{"compound": "YScCr2O8", "space_group": "F222", "method": "r²SCAN+U shifted to the HSE06 gap", "calculated absorption threshold measured from the band-gap energy [eV]": 0.42, "direct absorption onset at α = 10 μm⁻¹ [eV]": 2.19, "optical absorption coefficient for vertical transitions at a wavelength of 589 nm [per μm]": 0.00, "theoretical maximum power conversion efficiency of a 0.5 μm thick solar cell from direct absorption [%]": 10.9}